Calculated properties

r2SCAN gives MgPdIn4 (space group Cmcm) a convex hull distance ΔE_hull of 34 meV/atom, a cohesive energy (E_coh) of 2.84 eV per atom, an electronic DOS g(EF) of 0.25 per eV per atom, a γ_bare of 3.60 mJ/(mol K²) and a calculated density of 7.18 g/cm3.

PBEsol+DMFT predicts that the (001) surface of TaNi4P2 (space group P42/mnm) (3.5 Å film) has a Sommerfeld coefficient γ of 22.239 mJ/(mol K²).

r2SCAN gives orthorhombic HfNi6Al6 (space group Immm) a convex hull distance ΔE_hull of 86 meV/atom, a cohesive energy (E_coh) of 4.88 eV per atom, an electronic DOS g(EF) of 0.49 per eV per atom, a γ_bare of 14.9 mJ/(mol K²), a calculated density of 6.87 g/cm3 and a spin-orbit-corrected formation energy per atom of -0.589 eV per atom.

r2SCAN gives Ba2Pt4GaGe3 (space group P-4m2) a convex hull distance ΔE_hull of 52 meV/atom, a cohesive energy (E_coh) of 4.95 eV per atom, an electronic DOS g(EF) of 0.58 per eV per atom, a γ_bare of 13.6 mJ/(mol K²), a calculated density of 10.65 g/cm3 and a spin-orbit-corrected formation energy per atom of -0.796 eV per atom.

r²SCAN+U gives CuCrF6 (space group R-3) a vibrational entropy S_vib at T = 50 K of 7.2 J/(mol K), a vibrational entropy S_vib at T = 100 K of 34.4 J/(mol K), a vibrational entropy S_vib at T = 200 K of 102.4 J/(mol K), a vibrational entropy S_vib at T = 298 K of 160.8 J/(mol K), a vibrational entropy S_vib at T = 600 K of 284.8 J/(mol K) and a vibrational entropy S_vib at T = 1000 K of 383.2 J/(mol K).

r2SCAN predicts that rhombohedral LaPtAl4Ge2 (space group R-3m) has a convex hull distance ΔE_hull of 0.0 meV/atom, a cohesive energy (E_coh) of 4.74 eV per atom, an electronic DOS g(EF) of 0.18 per eV per atom, a γ_bare of 3.52 mJ/(mol K²), a calculated density of 5.95 g/cm3 and a spin-orbit-corrected formation energy per atom of -0.773 eV per atom.

r2SCAN gives tetragonal PtSO4 (platinum(II) sulfate) (space group P4_2/m) a CV at 50 K of 18.6 J/(mol K), a CV at 100 K of 39.6 J/(mol K), a CV at 200 K of 72.6 J/(mol K), a CV at 298 K of 94.8 J/(mol K), a CV at 600 K of 127.8 J/(mol K) and a CV at 1000 K of 141.0 J/(mol K).

r2SCAN predicts that La6Pt13In4 (space group Im-3m) has a convex hull distance ΔE_hull of 22 meV/atom, a cohesive energy (E_coh) of 5.69 eV per atom, an electronic DOS g(EF) of 0.43 per eV per atom, a γ_bare of 23.5 mJ/(mol K²), a calculated density of 12.97 g/cm3 and a spin-orbit-corrected formation energy per atom of -1.002 eV per atom.

r²SCAN+rVV10 predicts that amorphous Ge28As10Si10Se52 (remark: a learned potential made the glass) has a phonon contribution to the entropy at 300 K of 4.55 k_B per atom and a zero point energy EZP of 31.1 meV/atom.

PBEsol+DMFT gives rhombohedral Ti2GeN (space group R-3m) a Sommerfeld coefficient γ of 6.544 mJ/(mol K²).

r2SCAN gives tetragonal ScMgSn (space group P4/nmm) a convex hull distance ΔE_hull of 80 meV/atom, a cohesive energy (E_coh) of 3.45 eV per atom, an electronic DOS g(EF) of 0.52 per eV per atom, a γ_bare of 3.66 mJ/(mol K²), a calculated density of 4.52 g/cm3 and a spin-orbit-corrected formation energy per atom of -0.452 eV per atom.

PBEsol predicts that tetragonal Ti3CN2 (space group I4/mmm) has a minimum optical phonon frequency ω_min at the Γ point (imaginary modes negative) of 241.1 cm⁻¹, an average linear thermal expansion coefficient at 300 K of 6.269 ppm/K, an overall Grueneisen parameter (T = 300 K) of 1.726, a heat capacity Cp at 300 K of 108.78 J/(mol K) and an entropy at 298.15 K of 84.60 J/(mol K).

r²SCAN+U predicts that K2CoV2O7 (space group P-421m) has a vibrational entropy S_vib at T = 50 K of 34 J/(mol K), a vibrational entropy S_vib at T = 100 K of 97 J/(mol K), a vibrational entropy S_vib at T = 200 K of 208 J/(mol K), a vibrational entropy S_vib at T = 298 K of 292 J/(mol K), a vibrational entropy S_vib at T = 600 K of 469 J/(mol K) and a vibrational entropy S_vib at T = 1000 K of 614 J/(mol K).

PBEsol+DMFT predicts that trigonal Zr2MoSiC4 (space group P3m1) has a Sommerfeld coefficient γ of 10.320 mJ/(mol K²).

r2SCAN predicts that orthorhombic ScCu6In6 (space group Immm) has a convex hull distance ΔE_hull of 24 meV/atom, a cohesive energy (E_coh) of 3.37 eV per atom, an electronic DOS g(EF) of 0.26 per eV per atom, a γ_bare of 7.9 mJ/(mol K²) and a calculated density of 8.37 g/cm3.

r2SCAN gives tetragonal La5Mg4Sn (space group P4/mmm) a convex hull distance ΔE_hull of 58 meV/atom, a cohesive energy (E_coh) of 3.24 eV per atom, an electronic DOS g(EF) of 0.87 per eV per atom, a γ_bare of 20.5 mJ/(mol K²), a calculated density of 4.80 g/cm3 and a spin-orbit-corrected formation energy per atom of -0.264 eV per atom.